DFT results

According to DFT (PBE), white tin (Sn) (under biaxial strain of +3% in the (001) plane) has a Drude plasma energy (along c) of 8.166 eV, a resistivity times mean free path, ρλ (mean over directions) of 8.331 10⁻¹⁶ Ω m², a resistivity times mean free path, ρλ (in the basal plane) of 7.820 10⁻¹⁶ Ω m² and a resistivity times mean free path, ρλ (along c) of 9.585 10⁻¹⁶ Ω m².
According to DFT (PBEsol), gray antimony (Sb) (at a pressure of 0.5 GPa) has a Drude plasma energy (along c) of 1.919 eV.